Nb2Te (P4/nmm) was studied in r2SCAN+rVV10, where its volume equals 21.6 Å³ per atom.
Within PBE, a neutral Ga-on-In antisite (GaIn) in InGaS3 (R32, rhombohedral) (30 atoms per supercell) (remark: doubtful) is found to have a calculated gap between filled and empty levels of 0.089 eV.